Simulation summary

[PET-OMat-S (machine-learned potential)] hafnium tungsten titanium silicide (HfW₂TiSi₄) in Pm: cell volume V = 241.9 Å³, number of formula units Z = 2
[AM05] intermetallic SrNiAuGa in R3m: cell volume V (hexagonal axes, Z = 3) = 253.5 Å³
[r²SCAN+rVV10] GST124 in R3m: cell volume V (hexagonal axes, 21 atoms) = 656.6 Å³, volume per atom = 31.26 Å³
[DFT-r2SCAN] palladium nickel silicide (Pd₂NiSi₆) in I4/mmm: cell volume V = 269.4 Å³, number of atoms in the cell = 18
[AM05] Li8Ag in I4/mmm: cell volume V (Z = 2) = 325.4 Å³
[EAM (force field)] intermetallic WMo₂Pt in P4₂/mmc: cell volume V (8 atoms) = 129.9 Å³
[MACE-MPA-0 (machine-learned potential)] intermetallic Pu₂Pt in Pnma: cell volume V (Z = 4) = 296.2 Å³
[DFT-PBE] Gd6PtAu2 in P-62m: cell volume V = 242.8 Å³, number of formula units Z = 1
[WC] magnesium tin oxide (Mg₃SnO) in Pm3̄m: cell volume V (5 atoms) = 82.80 Å³
[DFT-r2SCAN] intermetallic Nb₈Ni₃Pt in I4mm: cell volume V (Z = 2) = 383.7 Å³
[DFT-r2SCAN] cesium rubidium manganese bromide (CsRbMn₂Br₆) in P6̄m2 (remark: not the ground state): cell volume V = 325.9 Å³, number of formula units Z = 1, volume per atom = 32.59 Å³
[r²SCAN+U] BiNiF5 in C2/c: cell volume V (Z = 4) = 426.2 Å³
[DFT-PBEsol] TaTi3Si4 in Pmmm: cell volume V = 115.8 Å³, number of formula units Z = 1
[r²SCAN+rVV10] MgZn2S3 in Cmc21: cell volume V = 489.4 Å³, number of formula units Z = 4
[DFT-r2SCAN] Sc2Mn3Rh in P63/mmc: cell volume V (Z = 2) = 198.5 Å³
[MS0] intermetallic ZrAg₄ in I4/m: cell volume V (Z = 2) = 176.8 Å³
[rSCAN] intermetallic TiPtGa in P6₃/mmc: cell volume V (Z = 2) = 91.21 Å³, volume per atom = 15.20 Å³
[r²SCAN+SOC] B5P3Sb2 in R3m: cell volume V (hexagonal axes) = 425.5 Å³, number of atoms in the cell = 30
[vdW-DF3-opt2] intermetallic SnBi₃ in Pmm2: cell volume V (Z = 1) = 131.6 Å³
[DFT-r2SCAN] intermetallic TaAl in Cmmm: cell volume V = 66.20 Å³, number of atoms in the cell = 4
[DFT-r2SCAN] intermetallic ThNi₂Pt₃ in P6/mmm: cell volume V (6 atoms) = 99.24 Å³
[DFT-PBE] intermetallic CuBe₂ in Fd3̄m: cell volume V (24 atoms) = 215.8 Å³, volume per atom = 8.990 Å³
[r²SCAN+D3(BJ)-ATM] perovskite lanthanum lutetium oxide: cell volume V (Z = 4) = 290.8 Å³
[PET-MAD-S 1.6+D3(BJ) (machine-learned potential)] Ga₃Al₃Sb₂PAs₃ in Cm: cell volume V (Z = 2) = 574.4 Å³
[r²SCANh] sodium tantalum oxide (Na₂Ta₄O₁₁) in R3̄c: cell volume V (hexagonal axes, Z = 6) = 1217 Å³, volume per atom = 11.93 Å³
[MACE-MPA-0 (machine-learned potential)] CsKSeS in P3m1: cell volume V (4 atoms) = 156.1 Å³
[r²SCAN+rVV10] HfZrCCl₂ in P3m1: cell volume V (Z = 1) = 90.00 Å³
[DFT-PBEsol] intermetallic MgRuGa in Amm2: cell volume V (Z = 4) = 175.6 Å³, volume per atom = 14.63 Å³
[r²SCAN+U] YNiO(BO₃) in P2₁/c: cell volume V = 623.3 Å³, number of atoms in the cell = 56
[DFT-HSE06] sodium ruthenium lead oxide (NaRuPb₂O₆) in R3 (remark: doubtful: it relaxed to a cell whose proportions differ from the given one's by over 8%): cell volume V (hexagonal axes, Z = 3) = 421.1 Å³, volume per atom = 14.04 Å³
[DFT-r2SCAN] intermetallic NbWMo₂Rh₂ in Imm2: cell volume V = 188.8 Å³, number of atoms in the cell = 12
[HSE12s] intermetallic Nb₈Re in I4/mmm: cell volume V (Z = 2) = 312.4 Å³, volume per atom = 17.35 Å³